First-principles data

| crystal | symmetry | theory | result |
|---|---|---|---|
| nickel monoaluminide | Pmmn | SCAN+rVV10 | unit cell volume (Z = 2) 48.04 Å³ |
| Hf₂SnO₆ | P2₁/c | r2SCAN+rVV10 | unit cell volume (Z = 8) 840.2 Å³ |
| Ti3SnO8 | P3m1 | PBEsol | unit cell volume (Z = 1) 304.2 Å³; volume per atom 25.35 Å³ |
| B2 TiZn | - | RPBE | volume of the unit cell 32.11 Å³; number of atoms in the cell 2 |
| PtPd₆Cu | Fm3̄m | r2SCAN+SOC | cell volume (Z = 4) 466.8 Å³ |
| ordered In₀.₅Ga₀.₅Te | C2/m | r2SCANh | volume of the conventional unit cell 550.9 Å³; number of atoms in the cell 16 |
| Mg₃MnPd₄ | P4/mmm | r²SCAN | unit-cell volume 124.0 Å³; number of atoms in the cell 8; volume per atom 15.50 Å³ |
| MgZnO2 | P3m1 | r²SCAN | volume of the conventional unit cell 47.24 Å³; number of atoms in the cell 4 |